At the GGA-PBEsol level, Ca₃NbN₃ [Cmcm, orthorhombic] shows a bulk modulus of 85 GPa.
According to rVV10, Sn₂GeS₃Se₃ [P3m1, trigonal] has an energy of formation of -0.29 eV/atom.
At the r²SCAN level, Rb3Cd2Cl2F5 [I4/mmm] shows an energy of formation of -2.51 eV/atom.
At the MACE-MPA-0 (machine-learned potential) level, Ba3Au2Cd2As4 [P-3m1] shows a shear modulus (Hill average) of 28.06 GPa, a Young's modulus (Hill average) of 71.13 GPa, an elastic constant C11 of 101.6 GPa, an elastic constant C12 of 34.96 GPa, an elastic constant C13 of 30.50 GPa and an elastic constant C33 of 71.49 GPa.
At the r2SCAN + SOC level, electron transport in CdAlSbSe [R3m, rhombohedral] (remark: The undoped crystal's own electrons and holes change the coefficient by 10 μV/K or more up to 10¹⁸ per cm³ at 900 K, and the second set's often at heavier doping and lower temperature too. Those values hang on the gap, and on giving electrons and holes the same relaxation time. r2SCAN usually makes a gap too narrow. HSE06 gives these bands a gap of 1.06 eV) shows a highest power factor over relaxation time (300 K) of 1.4 ×10¹⁰ W/(m K² s), a highest power factor over relaxation time (600 K) of 4.0 ×10¹⁰ W/(m K² s) and a highest power factor over relaxation time (900 K) of 7.2 ×10¹⁰ W/(m K² s).
At the HSE level, interstitial Na (Naᵢ) in α-quartz silica [P3₂21, trigonal] shows a net spin moment (charge +1) of 0 μB.
According to r2SCAN+rVV10, Rb₂ThTe₃ [C2/m, monoclinic] has an electrons per atom (filled shells, Rb 4p) of 6.0, a band centre from the valence band top (filled shells, Rb 4p) of -10.48 eV, an electrons per atom (filled shells, Th 6d) of 2.3, an electrons per atom (filled shells, Th 5f) of 0.6, a band centre from the valence band top (filled shells, Th 5f) of -0.45 eV and an electrons per atom (filled shells, Te 5s) of 1.7.
According to r2SCAN+rVV10, Sn2Sb2Te4S [P-3m1] has an elastic constant (C11) of 81.2 GPa, an elastic constant (C12) of 21.6 GPa, an elastic constant (C13) of 22.9 GPa, an elastic constant (C33) of 42.4 GPa, an elastic constant (C44) of 27.2 GPa and an elastic constant (C14) of -12.7 GPa.
At the r²SCAN level, Rh2CoAl [P4/mmm] shows a mean Bader charge (Rh) of -1.28 e, a mean Bader charge (Co) of 0.44 e and a mean Bader charge (Al) of 2.11 e.
At the r²SCAN level, La₅Ti₂O₁₂(1 1 -2) surface [C2/m, monoclinic] (O-terminated, with TiO₄, O and 5 La beneath) shows a work function of 5.63 eV.
According to r²SCAN, ScBe₅ [P6/mmm, hexagonal] has a states at the Fermi level per eV per atom of its element (Sc 3d) of 0.54.
According to r2SCAN+rVV10, sulphur dioxide (SO₂) [Aea2, orthorhombic] has an energy above hull of 0.0 meV/atom, a cohesive energy of 3.99 eV/atom and a density of 2.09 g/cm³. In experiments on SO2 (phase not stated), the density is 1.928 g/cm³ (82 K).
At the r2SCAN+rVV10 level, C₈H₈O₄F₂ [P-1, triclinic] shows a hole mass (at 14° from a) of 1.5 m_e, a hole mass (at 12° from c) of 8.5 m_e and a hole mass (at 12° from the normal to the ac plane) of 20 m_e.
At the r2SCAN+rVV10 level, C₁₄H₂₀N₆O₈S₂Zn [P-1, triclinic] shows an energy above hull of 219 meV/atom, a cohesive energy of 4.60 eV/atom and a density of 1.78 g/cm³.
According to r2SCAN+rVV10, non-crystalline In–Ge–Se (18 at.% In, 10 at.% Ge and 72 at.% Se) (remark: a learned potential made the glass) has a density of 4.830 g/cm³, a Young's modulus of 21.193 GPa, a mean coordination of 2.907, a mean bond length of 2.544 Å and a formation energy of -0.288 eV/atom.
According to r²SCAN, titanium disilicide (TiSi₂) [Pnma, orthorhombic] has a plasma frequency of 2.14 eV, a rms Fermi velocity of 3.99 ×10⁵ m/s, a resistivity times mean free path of 45.4 ×10⁻¹⁶ Ω m², a lowest plasma frequency of 2.03 eV, a highest plasma frequency of 2.24 eV and a resistivity times mean free path along best axis of 40.8 ×10⁻¹⁶ Ω m². When TiSi2 (Fddd) is measured, the plasma energy is 4.2 eV (optical).